MgCd4O5 (magnesium cadmium oxide) in I-4
functional: G0W0 with the Wannier-Mott model (from r²SCAN)
remark: with the binding by the Wannier-Mott model
calculated optical band gap (G0W0-BSE): 1.61 eV
lowest G₀W₀-BSE excitation energy at Q = 0: 1.61 eV